{"compound": "aluminum orthotantalate", "space_group": "C2/m, #12", "method": "r²SCAN+rVV10", "volume of the unit cell (24 atoms) [Å³]": 280.3}
{"compound": "Co₂PtNi", "space_group": "Cmmm, #65", "method": "SevenNet-0 (machine-learned potential)", "conventional cell volume [Å³]": 97.92, "number of atoms in the cell": 8}
{"compound": "Cs₂Hg₃S₄", "space_group": "Ibam, #72", "method": "PBE", "unit cell volume [Å³]": 1132, "number of atoms in the cell": 36}
{"compound": "LiCu₂SbS₄", "space_group": "I4̄2m, #121", "method": "PBEsol", "unit cell volume [Å³]": 314.6, "number of atoms in the cell": 16}
{"compound": "Fe13Ga3", "space_group": "Amm2", "method": "r2SCAN", "unit-cell volume [Å³]": 387.2, "number of atoms in the cell": 32}
{"compound": "ordered HgS₀.₂Se₀.₄Te₀.₄", "space_group": "R3m, #160", "method": "Stillinger-Weber (force field)", "cell volume V (hexagonal axes, 30 atoms) [Å³]": 886.5}
{"compound": "TlRbPb₂I₆", "space_group": "P4/mmm, #123", "method": "PET-MAD-S 1.6 (machine-learned potential)", "unit cell volume (10 atoms) [Å³]": 497.8}
{"compound": "TaCrGaC", "space_group": "P6₃mc, #186", "method": "r2SCAN", "volume of the unit cell (Z = 2) [Å³]": 105.5, "volume per atom [Å³]": 13.19}
{"compound": "Pt3S4", "space_group": "Pm-3n", "method": "r2SCAN", "unit-cell volume (Z = 2) [Å³]": 275.8}
{"compound": "Ho₃PdGe₃", "space_group": "C2/m, #12", "method": "r2SCAN", "unit cell volume (Z = 4) [Å³]": 586.3}
{"compound": "TiMoS₄", "space_group": "R3m, #160", "method": "LDA", "unit cell volume (hexagonal axes) [Å³]": 305.9, "number of atoms in the cell": 18}
{"compound": "calcium diiodide", "space_group": "Pnnm, #58", "method": "r2SCAN", "unit-cell volume (Z = 2) [Å³]": 251.4}
{"compound": "Pb₂CuAuO₄", "space_group": "P4/mmm, #123", "method": "HSE06", "unit cell volume [Å³]": 122.2, "number of formula units Z": 1}
{"compound": "mercuric tungstate", "space_group": "I4₁/a, #88", "method": "BEEF-vdW", "cell volume V (Z = 4) [Å³]": 336.1}
{"compound": "GeHf₃O₈", "space_group": "R3m, #160", "method": "PBEsol", "remark": "doubtful", "cell volume (hexagonal axes) [Å³]": 982.9, "number of formula units Z": 3}
{"compound": "BaMo6Se8", "space_group": "R-3", "method": "r2SCAN", "unit cell volume (hexagonal axes) [Å³]": 1014, "number of formula units Z": 3}